First-principles data

r2SCAN gives SrRu2Ge2 (I4/mmm) a ΔH_f of -0.55 eV per atom.